First-principles data

orthorhombic In2GaBSb2As2 (space group Pmm2) was studied in LDA, where its cell volume V (Z = 1) equals 199.1 Å³ and its volume per atom equals 24.89 Å³. Pb2CdSnTe4 (space group P4mm) was studied in LDA, where its cell volume V (8 atoms) equals 242.7 Å³. Within HSE06, tetragonal Cu2MgSiTe4 (space group I-4) is found to have a cell volume V (16 atoms) of 450.1 Å³. monoclinic CsBeBr3 (space group C2/m) was studied in r2SCAN+rVV10, where its cell volume V (Z = 4) equals 635.6 Å³. Within r2SCAN, tetragonal TbNiB (space group P4/nmm) is found to have a cell volume V (Z = 2) of 95.04 Å³ and a volume per atom of 15.84 Å³. In2ThBr6 (space group C2/c) was studied in r2SCAN+rVV10, where its cell volume V equals 1139 Å³ and its number of atoms in the cell equals 36. orthorhombic V2Se5 (space group Pbam) was studied in PBEsol, where its cell volume V equals 315.2 Å³ and its number of formula units Z equals 2. tetragonal WCrSi4 (space group P4/mmm) was studied in r2SCAN, where its cell volume V equals 75.48 Å³ and its number of atoms in the cell equals 6. tetragonal Ir5Pt3 (space group P4/mmm) was studied in PBEsol, where its cell volume V equals 115.5 Å³ and its number of atoms in the cell equals 8. orthorhombic WHfO4 (space group Pmmm) was studied in PET-MAD-S 1.6 (machine-learned potential), where its cell volume V equals 142.9 Å³ and its number of atoms in the cell equals 12. monoclinic Mg2In5 (space group C2/c) was studied in r2SCAN, where its cell volume V (Z = 4) equals 685.2 Å³. Within PET-OMat-S (machine-learned potential), rhombohedral Ta3Ru8Al (space group R3m) is found to have a cell volume V (hexagonal axes, Z = 3) of 557.3 Å³. orthorhombic InB7N8 (space group Imm2) was studied in PBE+D3(BJ), where its cell volume V equals 328.6 Å³ and its number of formula units Z equals 2. Within r2SCAN+rVV10, orthorhombic RbSn3As3 (space group Pnma) is found to have a cell volume V (28 atoms) of 838.6 Å³. Within PET-OMAD-S (machine-learned potential), tetragonal GaAlSb2 (space group P-4m2) is found to have a cell volume V of 115.3 Å³ and a number of formula units Z of 1. tetragonal SrMgZnGa2 (space group I-4m2) was studied in rev-vdW-DF2, where its cell volume V (10 atoms) equals 219.9 Å³.